First-principles data

- rhombohedral Mg2Al3Ge [R-3m]: r²SCAN interband contribution to ε2 at 0.5 eV 105, interband contribution to ε2 at 0.75 eV 89, interband contribution to ε2 at 1 eV 71, interband contribution to ε2 at 1.25 eV 56, interband contribution to ε2 at 1.5 eV 45, interband contribution to ε2 at 2 eV 31
- tetragonal NdPd2Ge2 [I4/mmm]: r²SCAN interband contribution to ε2 at 0.5 eV 40, interband contribution to ε2 at 0.75 eV 35, interband contribution to ε2 at 1 eV 23, interband contribution to ε2 at 1.25 eV 15, interband contribution to ε2 at 1.5 eV 12, interband contribution to ε2 at 2 eV 7.9
- orthorhombic BaMg6Sn6 [Immm]: r²SCAN interband contribution to ε2 at 3 eV 15, interband contribution to ε2 at 5 eV 3.4
- monoclinic ZrMoSb4 [Cm]: r²SCAN interband contribution to ε2 at 0.5 eV 26, interband contribution to ε2 at 0.75 eV 20, interband contribution to ε2 at 1 eV 17, interband contribution to ε2 at 1.25 eV 20, interband contribution to ε2 at 1.5 eV 22, interband contribution to ε2 at 2 eV 23
- tetragonal SrRhZnSn2 [P4/nmm]: r²SCAN interband contribution to ε2 at 0.5 eV 60, interband contribution to ε2 at 0.75 eV 36, interband contribution to ε2 at 1 eV 29, interband contribution to ε2 at 1.25 eV 21, interband contribution to ε2 at 1.5 eV 17, interband contribution to ε2 at 2 eV 20
- rhombohedral PtTi3Se6 [R-3]: r²SCAN interband contribution to ε2 at 0.5 eV 54, interband contribution to ε2 at 0.75 eV 40, interband contribution to ε2 at 1 eV 23, interband contribution to ε2 at 1.25 eV 14, interband contribution to ε2 at 1.5 eV 12, interband contribution to ε2 at 2 eV 12
- monoclinic Au2InBi [Pm]: r²SCAN interband contribution to ε2 at 0.5 eV 63, interband contribution to ε2 at 0.75 eV 73, interband contribution to ε2 at 1 eV 74, interband contribution to ε2 at 1.25 eV 57, interband contribution to ε2 at 1.5 eV 36, interband contribution to ε2 at 2 eV 22
- tetragonal TiPt2Cu [I4/mmm]: r²SCAN interband contribution to ε2 at 3 eV 24, interband contribution to ε2 at 5 eV 6.8
- orthorhombic La4CuN [Pmmn]: r²SCAN interband contribution to ε2 at 0.5 eV 63, interband contribution to ε2 at 0.75 eV 42, interband contribution to ε2 at 1 eV 29, interband contribution to ε2 at 1.25 eV 24, interband contribution to ε2 at 1.5 eV 17, interband contribution to ε2 at 2 eV 14
- orthorhombic Cr2ZrSbO8 [Cmmm]: r²SCAN+U interband contribution to ε2 at 3 eV 0.40, interband contribution to ε2 at 5 eV 4.4
- monoclinic Dy2Mo3Si4 [P21/c]: r²SCAN interband contribution to ε2 at 0.5 eV 70, interband contribution to ε2 at 0.75 eV 36, interband contribution to ε2 at 1 eV 31, interband contribution to ε2 at 1.25 eV 28, interband contribution to ε2 at 1.5 eV 22, interband contribution to ε2 at 2 eV 19
- ZrTiNi [P4/nmm]: r²SCAN interband contribution to ε2 at 3 eV 20, interband contribution to ε2 at 5 eV 9.0